ZrCo6Ge3Si3 (P-6m2); r²SCAN; unit-cell volume 160.9 Å³; number of formula units Z 1; volume per atom 12.38 Å³
TlVF6 (R-3m); GGA-PBEsol; volume of the unit cell (hexagonal axes, 24 atoms) 373.1 Å³
MgCo4O5 (R3m); rigid-ion Morse (force field); unit cell volume (hexagonal axes, 30 atoms) 361.1 Å³
Hf3TiBN3 (Pm-3m); r²SCAN; cell volume V (Z = 1) 93.60 Å³; volume per atom 11.70 Å³
In2O3 (R-3); r2SCAN+D3(BJ)-ATM; unit cell volume (hexagonal axes, 30 atoms) 401.0 Å³
Fe3Ni4H (I4mm); r²SCAN; unit-cell volume 159.5 Å³; number of formula units Z 2
SrSnBi2 (P4/mmm); r2SCAN+rVV10; unit cell volume (4 atoms) 122.3 Å³
CsKAg2F6 (I422); GGA-PBEsol; volume of the unit cell 332.4 Å³; number of formula units Z 2
LaPm2Si4 (Immm); r²SCAN; volume of the unit cell 317.4 Å³; number of formula units Z 2
MoRhPt (I4mm); r2SCAN+SOC; unit cell volume 88.40 Å³; number of atoms in the cell 6
MgCdTeSe (R3m); r2SCAN+rVV10; volume of the conventional unit cell (hexagonal axes) 364.6 Å³; number of formula units Z 3; volume per atom 30.38 Å³
MnZn2Ge (P4/mmm); r²SCAN; cell volume V 58.44 Å³; number of formula units Z 1
SbNb2PO10 (Pm); PET-OMAD-S (machine-learned potential); conventional cell volume 193.9 Å³; number of formula units Z 1
Hg6S3Se2Te (P-4m2); r²SCAN; unit cell volume 344.1 Å³; number of atoms in the cell 12; volume per atom 28.68 Å³
MnSiP2 (I-42d); r²SCAN; volume of the unit cell (16 atoms) 313.1 Å³
BaAl2Te4 (I422); HSE; cell volume (Z = 2) 500.4 Å³